{"compound": "orthorhombic Ti2Ca2S3O3", "space_group": "Fmm2", "method": "r²SCAN", "unit cell volume (40 atoms) [Å³]": 640.9, "volume per atom [Å³]": 16.02}
{"compound": "cubic In4AsBi3", "space_group": "P-43m", "method": "PET-OMat-S (machine-learned potential)", "unit cell volume (Z = 1) [Å³]": 299.7}
{"compound": "MnMoN2", "space_group": "P-6m2", "method": "MACE-MPA-0 (machine-learned potential)", "remark": "not the ground state", "unit cell volume (Z = 1) [Å³]": 36.86}
{"compound": "cubic intermetallic TiNi2", "space_group": "Fd-3m", "method": "EAM (force field)", "unit cell volume [Å³]": 308.5, "number of atoms in the cell": 24, "volume per atom [Å³]": 12.86}
{"compound": "ZnInGaGeN4", "space_group": "Pm", "method": "PBEsol", "unit cell volume (Z = 1) [Å³]": 98.99}
{"compound": "triclinic C6H7AuN4", "space_group": "P-1", "method": "r²SCAN+rVV10", "unit cell volume (Z = 2) [Å³]": 394.6, "volume per atom [Å³]": 10.96}
{"compound": "orthorhombic GaAgTeSe", "space_group": "I212121", "method": "AM05", "unit cell volume [Å³]": 448.7, "number of formula units Z": 4, "volume per atom [Å³]": 28.04}
{"compound": "orthorhombic intermetallic NbPd5Ag2", "space_group": "Fmmm", "method": "PBEsol", "unit cell volume [Å³]": 489.1, "number of formula units Z": 4}
{"compound": "tetragonal ordered CoGa0.8Al0.2", "space_group": "P4/mmm", "method": "r²SCAN", "unit cell volume [Å³]": 114.5, "number of atoms in the cell": 10}
{"compound": "BaIr2", "space_group": "Fd-3m", "method": "r²SCAN+rVV10", "unit cell volume (Z = 8) [Å³]": 481.2, "volume per atom [Å³]": 20.05}
{"compound": "cubic intermetallic MnRuPtAl", "space_group": "F-43m", "method": "mBEEF", "unit cell volume (16 atoms) [Å³]": 216.9}
{"compound": "La3Al2Ge4", "space_group": "C2/m", "method": "r²SCAN", "unit cell volume [Å³]": 418.8, "number of formula units Z": 2, "volume per atom [Å³]": 23.26}
{"compound": "tetragonal intermetallic Co4Rh", "space_group": "I4/m", "method": "PBEsol", "unit cell volume (10 atoms) [Å³]": 112.0, "volume per atom [Å³]": 11.20}
{"compound": "Na2TiN2", "space_group": "Ibam", "method": "r²SCAN", "unit cell volume [Å³]": 292.8, "number of formula units Z": 4}
{"compound": "La4BiS3", "space_group": "I4/mmm", "method": "r²SCAN+rVV10", "unit cell volume (16 atoms) [Å³]": 451.8}
{"compound": "tetragonal tungsten rhenium oxide WReO6", "space_group": "P4/mbm", "method": "MACE-MPA-0 (machine-learned potential)", "unit cell volume (16 atoms) [Å³]": 221.5, "volume per atom [Å³]": 13.84}